Compound	Symmetry	Method	ΔE(VB1–VB2) [eV]
AlSiS$_3$	P$\bar{3}$1m, trigonal	r2SCAN+rVV10	0.68
In$_3$PbK$_3$Br$_8$	R$\bar{3}$m, rhombohedral	r2SCAN+rVV10	0.00
Na$_4$O$_4$C	P1, triclinic	r2SCAN	0.41
AlCdLa$_3$S$_7$	P6$_3$, hexagonal	r2SCAN	0.00
C$_{10}$H$_{14}$Cl$_2$N$_8$O$_3$	P$\bar{1}$, triclinic	r2SCAN+rVV10	0.00
LiGeF$_5$	C2/c, monoclinic	r2SCAN	0.00
C$_{10}$H$_{28}$Cl$_4$P$_4$Si	P$\bar{1}$, triclinic	r2SCAN+rVV10	0.06
MoCsSbO$_6$	Ima2, orthorhombic	r2SCAN	0.05
AlMgLa$_3$Se$_7$	P6$_3$, hexagonal	r2SCAN+rVV10	0.00
K$_2$S$_5$	P2$_1$2$_1$2$_1$, orthorhombic	r2SCAN+rVV10	0.00
antifluorite SnMg$_2$	Fm$\bar{3}$m, cubic	r2SCAN	0.00
Ga$_2$InN$_3$	Cc, monoclinic	r2SCAN	0.00